trigonal TiNi2As2 in P-3m1 by PBEsol+DMFT => Sommerfeld coefficient 11.235 mJ/(mol K²)
trigonal Hf2(CN2)N2 in P-3m1 by a learned potential, harmonic, on a structure that the potential relaxed and DFT didn't => first phononic band gap edge ratio from a machine-learned interatomic potential (upper/lower, 1 when there is no gap) 1.3, vibrational zero-point energy calculated with a machine learning force field 92.5 meV per atom, vibrational entropy at 298 K from a machine-learning potential 128.1 J/(mol K)